Calculated properties

Q: What does r2SCAN give for RhCoSrAs2 [I-4m2]?
A: The Néel point is 329 K, the magnetic ordering temperature in the mean-field approximation is 572 K, the total magnon bandwidth W_mag is 293 meV and the maximum magnon propagation speed is 79 km/s.

Q: What does r2SCAN+U give for Co3SrO6 [C2/m]?
A: The elastic constant C44 is 31.8 GPa, the elastic constant C55 is 39.6 GPa, the elastic constant C66 is 107 GPa, the elastic constant C15 is -13.9 GPa, the elastic constant C25 is 14.7 GPa and the elastic constant C35 is 2.8 GPa.